First-principles data

triclinic La$_{3}$SbO$_{7}$ [P-1, triclinic] by r2SCAN -> bulk elastic modulus 142 GPa
cubic Fe$_{2}$Al$_{3}$Si (iron aluminum silicide) [Fd-3m, cubic] by r2SCAN -> iron electric field gradient (V$_{zz}$) 1.00 ×10²¹ V/m², Fe quadrupolar asymmetry parameter η$_{Q}$ 0.00, aluminum electric field gradient (V$_{zz}$) -2.66 ×10²¹ V/m², Al quadrupolar asymmetry parameter η$_{Q}$ 0.34, Al quadrupolar coupling constant C$_{Q}$ (absolute value) 9.41 MHz, frequency of the uppermost Al NQR line 2.76 MHz
Ca2BiO4 [Pbam] by r2SCAN -> Bi quadrupolar coupling constant C$_{Q}$ (absolute value) 224 MHz, frequency of the uppermost Bi NQR line 34.9 MHz
hexagonal intermetallic DyAgSn [P6$_{3}$mc, hexagonal] by r2SCAN -> averaged Dy self-IFC 97 N/m, averaged Ag self-IFC 78 N/m, averaged Sn self-IFC 120 N/m
Si2(CN2)N2 [Aea2], N vacancy, site 8b at 0.03 0.09 0.06 by HSE06 (remark: further charges may be stable) -> no-phonon line energy for hole trapping by the defect in charge state 0 2.95 eV, Franck–Condon shift for hole capture at charge 0 1.59 eV, average phonon energy for hole capture in charge state 0 70 meV, Huang–Rhys factor S (lower bound, hole capture, q = 0) 22.7, classical activation barrier to radiationless hole capture at a centre of charge 0 0.29 eV, free-to-bound emission peak (radiative hole capture, initial q = 0) 1.37 eV
hexagonal ZrNbB$_{4}$ (zirconium niobium boride) [P6/mmm, hexagonal] by r2SCAN -> shortest B–B distance 1.81 Å, minimum Nb–B interatomic distance 2.45 Å, minimum Zr–B interatomic distance 2.53 Å
CaPd2Ge2 [I4/mmm] by r2SCAN -> resistivity ρ$_{a}$ at T = 300 K 27 μΩ-cm, electrical resistivity along the c axis at 300 K 19 μΩ-cm
hexagonal AuZr$_{4}$C$_{2}$As [P-6m2, hexagonal] by r2SCAN -> 4d-projected local density of states at the Fermi level per eV per zirconium atom 0.58, 5d-projected local density of states at the Fermi level per eV per gold atom 0.086, 2p-projected local density of states at the Fermi level per eV per carbon atom 0.11, 4s-projected local density of states at the Fermi level per eV per arsenic atom 0.002, 4p-projected local density of states at the Fermi level per eV per arsenic atom 0.23
orthorhombic Ag$_{3}$PS$_{4}$ [Pmn2$_{1}$, orthorhombic], free carriers (electrons) by HSE06+SOC -> Seebeck coefficient at 600 K and a carrier concentration of 1e+18 cm⁻³ -408 μV K⁻¹, Seebeck coefficient at 600 K and a carrier concentration of 1e+19 cm⁻³ -218 μV K⁻¹, Seebeck coefficient at 600 K and a carrier concentration of 1e+20 cm⁻³ -75 μV K⁻¹
hexagonal intermetallic TbCuPb [P6$_{3}$mc, hexagonal] by r2SCAN+SOC (remark: The undoped crystal's own electrons and holes change the coefficient by 10 μV/K or more up to 10²⁰ per cm³ at 300 K, up to 10²⁰ at 600 K and up to 10²¹ at 900 K, and the second set's often at heavier doping and lower temperature too. Those values, of which some even have their sign reversed, hang on the overlap, and on giving electrons and holes the same relaxation time. r2SCAN can close a real gap. In the DFT code and without spin-orbit coupling, HSE06 gives these bands no gap) -> intrinsic charge-carrier density (n$_{i}$, 300 K) 3.8e+20 cm^-3, intrinsic charge-carrier density (n$_{i}$, 600 K) 4.1e+20 cm^-3, intrinsic charge-carrier density (n$_{i}$, 900 K) 4.7e+20 cm^-3
monoclinic BaTa$_{2}$N$_{4}$ (barium tantalum nitride) [Cc, monoclinic] by r2SCAN -> elastic constant C$_{46}$ -0.2 GPa
NaAlS2 [R-3m] by PBEsol -> orientationally averaged refractive index in the long-wavelength limit 2.308, signed birefringence (n$_{ε}$ − n$_{ω}$) -0.253
orthorhombic Ba$_{2}$InGaO$_{5}$ (barium indium gallium oxide) [Imma, orthorhombic], v$_\text{In}$ defect by r2SCAN with HSE06 band edges -> zero-phonon line energy E$_{ZPL}$ for capture of an electron by the defect with charge -2 1.83 eV, lattice relaxation energy for electron capture by the -2 charge state 0.89 eV, avg. phonon energy (e⁻ capture at q = -2) 45 meV, lower bound on the electron–phonon coupling strength (Huang–Rhys S) for electron capture at defect charge -2 19.7, configuration-coordinate crossing-point barrier for electron capture by the -2 charge state 0.25 eV, peak emission energy E$_{em}$ for electron capture at charge -2 (if radiative) 0.94 eV
orthorhombic Ti$_{3}$TaN$_{2}$ (titanium tantalum nitride) [Cmcm, orthorhombic] by r2SCAN -> formation enthalpy -1.3 eV/atom
KMn2Cr3Te8 [C2/m] by r2SCAN+rVV10 -> unsigned on-site spin magnetic moment (Mn, w/ SOC) 4.14 Bohr magnetons, unsigned on-site spin magnetic moment (Cr, w/ SOC) 3.24 Bohr magnetons, unsigned on-site spin magnetic moment (Te, w/ SOC) 0.16 Bohr magnetons, total spin magnetic moment with spin-orbit coupling 17.34 μB per formula unit
ReNiSn [F-43m] by r2SCAN -> Debye temperature from elastic constants 291.9 K